WRhP2 (P6_3/mmc) was studied in r²SCAN, where its bare plasma frequency ωpl equals 4.42 eV, its r.m.s. Fermi speed equals 4.90 ×10⁵ m/s, its ρ0 × λ equals 13.3 ×10⁻¹⁶ Ω m², its lowest Drude plasma frequency equals 4.00 eV, its max. plasma freq. equals 5.17 eV and its resistivity scaling figure of merit ρλ for the best axis equals 11.6 ×10⁻¹⁶ Ω m².

Within the study of doping limits (r²SCAN, against HSE06's band edges), CsAlTe2 (C2/c) is found to have an n-type doping limit (E_CBM − EF) of 0.32 eV.

ZrVRu2 (P4/mmm) was studied in r²SCAN, where its enthalpy of formation equals -0.41 eV per atom.

Within r²SCAN+rVV10, TcOF4 (P6_3/m) is found to have a 4d orbital population per Tc atom (occupied states) of 4.2, a band center ε_4d − E_VBM of occupied Tc states of -5.72 eV, a 2p orbital population per O atom (occupied states) of 4.2, a band center ε_2p − E_VBM of occupied O states of -4.54 eV, a 2p orbital population per F atom (occupied states) of 5.5 and a band center ε_2p − E_VBM of occupied F states of -3.94 eV.

Within HSE06, Ba5ScTi4O15 (Cm) is found to have a maximum absolute site-projected moment within O spheres of 0.15 Bohr magnetons.

The Sn_{Mg} defect in MgNiN (P4_2/mmc) (1-in-8 replacement) was studied in LDA (remark: doubtful: it includes the strain energy of another functional's geometry), where its substitutional energy equals 2.64 eV.

Within HSE06, W2RuCuAl4 (Pmm2) is found to have a density of states within about 0.4 eV of the Fermi energy of 0.358 states/eV per atom.

chalcopyrite ZnSiP2 (I-42d) was studied in r²SCAN, where its volume per atom equals 18.9 Å³ per atom.